DFT results

Electrons in rhombohedral ScInS₂ [R3m, No. 160] was studied in HSE06+SOC, where its thermoelectric power (TEP) at 600 K with doping of 1e+18 per cubic centimetre equals -658 μV/K, its thermoelectric power (TEP) at 600 K with doping of 1e+19 per cubic centimetre equals -461 μV/K, its thermoelectric power (TEP) at 600 K with doping of 1e+20 per cubic centimetre equals -272 μV/K and its thermoelectric power (TEP) at 600 K with doping of 1e+21 per cubic centimetre equals -127 μV/K.